DFT results

| compound | space group | functional | remark | result |
|---|---|---|---|---|
| platinum gallium aluminum silicide (Pt<sub>3</sub>Ga<sub>2</sub>Al<sub>3</sub>Si) | P3m1 | r2SCAN, for the best-conducting or the mean polarisation | - | E<sub>pl</sub> of the lowest plasmon mode (best-conducting or average polarization) 17.25 eV |
| PtCdSb | F-43m | r2SCAN meta-GGA | - | total magnetic moment per atom 0.0 μ_B/atom |
| half-Heusler TiNiGe | F-43m | PET-OMat-S (machine-learned potential) | without LO-TO splitting | highest phonon wavenumber at q = 0 (without LO–TO splitting) 274 cm⁻¹ |
| PtTi3N2 | P63/mmc | r2SCAN meta-GGA | - | ρ 8.72 g/cm^3; signed distance to the hull of all other phases (positive above) 52 meV/atom; cohesive energy E<sub>c</sub> 6.47 eV/atom; DOS(E<sub>F</sub>) 0.44 per eV per atom |
| bismuth indium bromide (BiInBr<sub>6</sub>) | R-3 | r2SCAN+rVV10 | - | ρ 5.37 g/cm^3; signed distance to the hull of all other phases (positive above) 53 meV/atom; cohesive energy E<sub>c</sub> 2.62 eV/atom |
| HfI<sub>3</sub>N<sub>3</sub>Ti<sub>2</sub> | Pmmn | r2SCAN+rVV10 | - | cell volume per atom 22 A^3/atom |
| magnesium nitride chloride | I-42d | HSE06 hybrid DFT | - | calculated band gap 3.2 eV |
| yttrium aluminum carbide (YAlC) | Cmcm | r2SCAN+rVV10 | - | signed distance to the hull of all other phases (positive above) 4 meV/atom; DOS(E<sub>F</sub>) 0.12 per eV per atom |